Computed values

Calculations on VS [Cmcm] with r2SCAN meta-GGA yield a unit-cell volume (16 atoms) of 255.0 Å³.

With rev-vdW-DF2, we obtain for tetragonal barium acetylide [I4/mmm] a unit-cell volume (Z = 2) of 135.6 Å³.

With PET-OMat-S (machine-learned potential), we obtain for LiC [Immm] a unit-cell volume (8 atoms) of 93.66 Å³.

With DFT (PBEsol), we obtain for Mg₂SrF₆ [P-3m1] a unit-cell volume (Z = 1) of 108.0 Å³.

With rev-vdW-DF2, we obtain for Mo₂NbTiS₈ [P-6m2] a unit-cell volume (12 atoms) of 221.2 Å³.

Calculations on Sc4PdZn3 [Im-3m] with r2SCAN meta-GGA yield a unit-cell volume (Z = 2) of 292.6 Å³.

Calculations on Ni₃PdSi₂ [P-3m1] with PET-OMat-S (machine-learned potential) yield a unit-cell volume (Z = 1) of 71.11 Å³ and a volume per atom of 11.85 Å³.

Calculations on zinc diphosphide [Pna2₁] with PET-OMat-S+D3(BJ) (machine-learned potential) yield a unit-cell volume (Z = 4) of 232.7 Å³.

With r2SCAN meta-GGA, we obtain for Sc3AuIn2 [P4/mmm] a unit-cell volume (6 atoms) of 128.6 Å³.

Calculations on RhHgCsF₆ [P312] with r2SCAN meta-GGA yield a unit-cell volume (Z = 1) of 185.5 Å³.

With DFT (PBEsol), we obtain for alpha-germanium monotelluride [R3m] a unit-cell volume (hexagonal axes) of 157.5 Å³, a number of formula units Z of 3 and a volume per atom of 26.24 Å³.

Calculations on ZnSnO2 [I4mm] with PBE+D3(BJ) yield a unit-cell volume (8 atoms) of 130.0 Å³.

With r2SCAN meta-GGA, we obtain for VNd₃O₄Se₃ [Pm] a unit-cell volume of 212.4 Å³ and a number of atoms in the cell of 11.

Calculations on beryllia [Pnnm] with r2SCAN meta-GGA yield a unit-cell volume (Z = 12) of 166.1 Å³ and a volume per atom of 6.920 Å³.

With r2SCAN meta-GGA, we obtain for MAX-phase niobium gallium carbide a unit-cell volume of 115.7 Å³ and a number of formula units Z of 2.

With r2SCAN meta-GGA, we obtain for lithium tetrathioantimonate [Pmn2₁] a unit-cell volume (Z = 2) of 351.2 Å³.

Calculations on SnMn₄Te₂ [I4/mmm] with r2SCAN+rVV10 yield a unit-cell volume of 359.2 Å³ and a number of formula units Z of 2.

With SevenNet-l3i5 (machine-learned potential), we obtain for PtCoOSe [R3m] a unit-cell volume (hexagonal axes) of 170.7 Å³ and a number of atoms in the cell of 12.

With DFT (PBEsol), we obtain for LaMnH9 [P-6m2] a unit-cell volume of 77.55 Å³ and a number of atoms in the cell of 11.

With vdW-DF-cx, we obtain for Ag₃SH₂ [Immm] (remark: doubtful: it relaxed to a cell whose proportions differ from the given one's by over 8%) a unit-cell volume of 161.5 Å³ and a number of atoms in the cell of 12.

With r2SCAN meta-GGA, we obtain for sodium bismuth disulfide [R-3m] a unit-cell volume (hexagonal axes, 12 atoms) of 286.8 Å³.

With DFT (PBE), we obtain for BiAuSe₂ [P3m1] a unit-cell volume (Z = 1) of 127.0 Å³.

With HSE06 hybrid DFT, we obtain for CdPb₄Te₅ [Immm] a unit-cell volume (20 atoms) of 665.0 Å³.

Calculations on BiCdK [P4/nmm] with SevenNet-0 (machine-learned potential) yield a unit-cell volume (Z = 2) of 216.1 Å³.